First-principles data

| formula | space group | functional | vibrational entropy (50 K) [J/(mol K)] | vibrational entropy (100 K) [J/(mol K)] | vibrational entropy (200 K) [J/(mol K)] | vibrational entropy (298 K) [J/(mol K)] | vibrational entropy (600 K) [J/(mol K)] | vibrational entropy (1000 K) [J/(mol K)] | experimental value |
|---|---|---|---|---|---|---|---|---|---|
| La2B4O9 | #2 | DFT (r2SCAN) | 10 | 44 | 123 | 198 | 386 | 555 | - |
| KTeOF3 | #4 | DFT (r2SCAN) | 32.4 | 75.6 | 142.8 | 191.4 | 286.8 | 361.2 | - |
| Y2CoS2O14Te2 | #2 | r²SCAN+U | 40 | 126 | 290 | 422 | 718 | 964 | - |
| ZnTiB2O6 | #14 | DFT (r2SCAN) | 6 | 29 | 88 | 143 | 273 | 388 | - |
| RhHg2 | P4/mmm | DFT (r2SCAN) | 27.6 | 62.4 | 108.3 | 137.1 | 188.7 | 226.8 | - |
| Ir2SrP2 | #154 | DFT (r2SCAN) | 14.5 | 48.0 | 105.5 | 147.0 | 229.0 | 291.5 | - |
| Sb2OSe2 | #12 | r²SCAN+rVV10 | 32.0 | 76.5 | 142.0 | 186.0 | 268.5 | 331.5 | - |
| bismuth niobate (BiNbO4) | #15 | DFT (r2SCAN) | 15.6 | 44.4 | 97.8 | 141.6 | 232.8 | 306.6 | BiNbO4 (phase not stated): standard entropy 147.9 J/(mol K) (298.15 K, low-temperature heat capacity) |